DFT results

Crystal  Symmetry  Theory  Remark  Result
tetragonal Cd2TeSe  P-4m2  HSE06+D3  -  net moment 0.00 μB per formula unit
trigonal HfNb8C8  P-31m  DFT (PBEsol)  -  net moment 0.00 μB/formula unit
cubic Sc6Ti6Ta4C15  Im-3m  r2SCAN meta-GGA  the magnetic order is undecided  total magnetic moment 0.79 μB/formula unit
tetragonal EuIr3P  P4/nmm  r2SCAN meta-GGA  -  total spin moment per formula unit 0.00 μB
triclinic Ba7PdAl16O32  P1  r2SCAN0  the magnetic order is undecided  total spin moment 2.00 μB/formula unit
orthorhombic La4MgSi4  Pnma  r2SCAN meta-GGA  -  net moment per formula unit 0.00 μB
tetragonal FeCo2Zn  P4/mmm  r2SCAN meta-GGA  -  net moment per formula unit 6.15 μB
TiPt5Si  Cm  r2SCAN meta-GGA  -  total magnetic moment per formula unit 0.00 μB
CuNbCO5  P-1  r2SCAN+rVV10  the magnetic order is undecided  net magnetic moment 0.00 μB/formula unit
hexagonal BaAu5  P6/mmm  r2SCAN meta-GGA  -  net moment 0.00 μB per formula unit
orthorhombic CaPtSb  Pnma  r2SCAN meta-GGA  -  magnetic moment per formula unit 0.00 μB
KPdCrF6  Pmmm  r2SCAN+U  -  net magnetic moment 0.00 μB/formula unit